| Compound | Symmetry | Case | Method | Isomer shift against NpAl2 (Np) [mm/s] |
|---|---|---|---|---|
| Cs3ThNp2Se6 | C2/m, monoclinic | neptunium-237 Mössbauer spectra | r2SCAN+rVV10 | 25 |
| Rb3Ce2NpS6 | C2/m, monoclinic | neptunium-237 Mössbauer spectra | r2SCAN+rVV10 | 23 |
| Rb2NpSbTe4 | P2/m | 237Np Mössbauer spectrum | r2SCAN+rVV10 | 23 |